DFT (r2SCAN) run on K2HgPdF6 (P21/c) finished: per-atom electron population of the occupied F(2p) states = 5.7, band center ε_2p − E_VBM of occupied F states = -3.47 eV
r2SCAN+rVV10 run on defect chalcopyrite HgIn2Te4 (I-4, #82) finished: energy above the ground-state hull = 0.0 meV per atom, atomisation energy per atom = 2.67 eV/atom, volumetric mass density = 6.35 g/cm³, energy of formation including the spin-orbit interaction = -0.378 eV/atom; vs measured: density = 6.3 g/cm³ (defect chalcopyrite (uncertain))
DFT (r2SCAN) run on MnAu2Zn3 (Cmmm) finished: modulus of elasticity in shear = 36.0 GPa, Young's modulus of elasticity = 98.2 GPa, Poisson ratio (ν) = 0.36, volumetric mass density = 11.8 g/cm³, K = 120 GPa, universal anisotropy index (5G_V/GR + KV/KR − 6) = 1.1
hybrid DFT (HSE06) run on K3Cd2PtO6 (C2/m, #12) finished: magnitude of the largest Pt magnetic moment within atomic spheres = 0.36 μ_B